Computed values

According to r2SCAN+U+rVV10, Tl3AgMn2Cl9 in P-3m1 has a calculated whole band gap of the insulating spin of 4.21 eV. At the r²SCAN level, monoclinic Sr2InTcO6 in #14 shows a calculated whole band gap of the insulating spin of 2.66 eV. According to r²SCAN, tetragonal Sc2Co in #139 has a calculated whole band gap of the insulating spin of 0.19 eV. According to r2SCAN+U, Li3Fe2Cl8 in C2/m has a calculated whole band gap of the insulating spin of 5.60 eV. At the r2SCAN+U level, CaBiCr2O8 in F222 shows a calculated whole band gap of the insulating spin of 2.84 eV. According to r2SCAN+U, orthorhombic Ni2PtNpO8 in #65 has a calculated whole band gap of the insulating spin of 0.70 eV. At the r²SCAN level, rhombohedral LiSr3PtO6 in #167 shows a calculated whole band gap of the insulating spin of 3.26 eV.